Calculated properties

With r2SCAN+rVV10 with HSE06 band edges, we obtain for N_{Se} in Ag2CdSiSe3S (space group Cm, monoclinic) (4b site (0.12, 0.22, 0.72), under growth conditions most favorable to the defect) an energy of formation for net charge 0 with the electron chemical potential at the VBM of 3.25 eV and an energy of formation for net charge -1 with the electron chemical potential at the VBM of 3.39 eV.
Calculations on K_{Ba} in CaAl2Si2-type BaMg2As2 (in the growth environment that most promotes this defect) with r2SCAN+rVV10 with HSE06 band edges yield an energy of formation for net charge 0 with the electron chemical potential at the VBM of 0.65 eV and an energy of formation for net charge -1 with the electron chemical potential at the VBM of 0.69 eV.
With r2SCAN with HSE06 band edges, we obtain for Sr_{Ba} in NiAs-type barium oxide (in the growth environment that most promotes this defect) an energy of formation for net charge +2 with the electron chemical potential at the VBM of -0.30 eV, an energy of formation for net charge +1 with the electron chemical potential at the VBM of -0.22 eV and an energy of formation for net charge 0 with the electron chemical potential at the VBM of 0.16 eV.
Calculations on Ag on Sn's site in Ag2SnSeS2 (space group Cmc21) (in the growth that favours it most) with r2SCAN+rVV10 with HSE06 band edges yield an energy of formation for net charge 0 with the electron chemical potential at the VBM of 1.65 eV, an energy of formation for net charge -2 with the electron chemical potential at the VBM of 3.03 eV and an energy of formation for net charge -3 with the electron chemical potential at the VBM of 4.58 eV.
With r2SCAN+rVV10 with HSE06 band edges, we obtain for Li_{Mg} in MgGeTe2 (space group R-3m, rhombohedral) (in the growth environment that most promotes this defect) (remark: Its formation energy is below zero at every Fermi level, so either the crystal takes up this defect in bulk, or a competing phase that would limit it isn't listed) an energy of formation for net charge 0 with the electron chemical potential at the VBM of -0.20 eV and an energy of formation for net charge -1 with the electron chemical potential at the VBM of -0.20 eV.
With r2SCAN+rVV10 with HSE06 band edges, we obtain for Mn_{Ca} in SrCa8As6 (space group R-3, rhombohedral) (18f position, fractional coordinates 0.0, 0.34, 0.78, synthesis conditions most favouring the defect) (remark: further charges may be stable) an energy of formation for net charge -1 with the electron chemical potential at the VBM of 2.46 eV.